| Crystal | Symmetry | Theory | Result |
|---|---|---|---|
| Y3InIr4O14 | R-3m | DFT-PBEsol | unit-cell volume (hexagonal axes, Z = 3) 767.7 Å³ |
| CdO | Fm-3m, #225 | DFT (LDA) | unit cell volume (Z = 4) 100.5 Å³ |
| CaAgO2 | C2/m, #12 | vdW-DF3-opt1 | volume of the unit cell (Z = 4) 210.8 Å³ |
| C4H10N2O2 | Pnma | r2SCAN+D3(BJ) | unit-cell volume 667.7 Å³; number of atoms in the cell 72 |
| Ta4IrSi3 | I4/mcm | DFT-PBEsol | volume of the unit cell 484.5 Å³; number of atoms in the cell 32; volume per atom 15.14 Å³ |
| SnTiSe4 | P-3m1, #164 | PBE+D3(BJ) | conventional cell volume (12 atoms) 278.5 Å³; volume per atom 23.21 Å³ |
| Co2TaGa | Fm-3m, #225 | DFT-r2SCAN | volume of the conventional unit cell (16 atoms) 206.6 Å³ |
| Sc4NiIr3 | I4/mmm | DFT-r2SCAN | volume of the conventional unit cell (16 atoms) 262.1 Å³ |
| ordered Sn0.5Ge0.5N | Ima2, #46 | DFT (LDA) | cell volume V (16 atoms) 215.3 Å³; volume per atom 13.46 Å³ |
| RbCaF3 | Pm-3m, #221 | HSEsol | volume of the unit cell (Z = 1) 86.40 Å³ |
| half-Heusler ScNiSb | - | PET-OMat-S (machine-learned potential) | unit cell volume 227.4 Å³; number of atoms in the cell 12 |
| CsReO4 | Pnma | DFT-r2SCAN | cell volume V 493.7 Å³; number of formula units Z 4 |
| Na2CuMnF6 | P21/c | DFT-r2SCAN | cell volume V (20 atoms) 241.0 Å³ |
| Hf2In2N | P-3m1, #164 | DFT-r2SCAN | cell volume 90.80 Å³; number of atoms in the cell 5; volume per atom 18.16 Å³ |
| Pr4PdHg | F-43m | r2SCAN+rVV10 | unit-cell volume (Z = 16) 2799 Å³ |
| pyrochlore Bi2Os2O7 | - | SevenNet-0 (machine-learned potential) | unit cell volume (Z = 8) 1143 Å³ |